| compound | symmetry | method | result |
|---|---|---|---|
| tetragonal Zn5Hf4Sc | P4/mmm, tetragonal | r2SCAN meta-GGA | unit cell volume 177.7 Å³; number of formula units Z 1; volume per atom 17.77 Å³ |
| tetragonal CoBaCO2 | P4/mmm, tetragonal | CHGNet 0.3.0 (machine-learned potential) | unit cell volume (Z = 1) 65.68 Å³; volume per atom 13.14 Å³ |
| cubic PdCsCl3 | Pm-3m, cubic | r²SCAN+rVV10 | unit-cell volume (5 atoms) 124.5 Å³ |
| hexagonal AgScO2 | P6_3/mmc, hexagonal | vdW-DF-cx | unit cell volume 109.7 Å³; number of formula units Z 2; volume per atom 13.71 Å³ |
| zinc-blende SiGe | - | DFT-LDA | unit cell volume (8 atoms) 166.1 Å³ |
| monoclinic NbTiC | Cm, monoclinic | BLYP | unit cell volume 255.0 Å³; number of atoms in the cell 18 |
| PbSe | Cmcm | rev-vdW-DF2 | unit-cell volume 229.8 Å³; number of atoms in the cell 8 |
| hexagonal LaB4C4 | P-6m2, hexagonal | r2SCAN meta-GGA | unit-cell volume (Z = 1) 117.0 Å³ |